Simulation summary

| Formula | Symmetry | System | Method | Remark | Wavenumber of the lowest-lying optical phonon at the Brillouin zone centre (negative if imaginary) [cm-1] |
|---|---|---|---|---|---|
| ZnPbSn2P3Sb | P1 | - | PET-OMAD-S (machine-learned potential) | - | 47.50 |
| Sn2GeSi | R3m | - | PBEsol | - | 32.31 |
| CaMg2CdO4 | Cmmm | +3% (001) biaxial strain, out-of-plane dimension fixed | r2SCAN | doubtful: two programs disagree under PBEsol | -111.0 |
| Rb2MoO2S2 | C2/c | - | SevenNet-l3i5 (machine-learned potential) | - | 30.86 |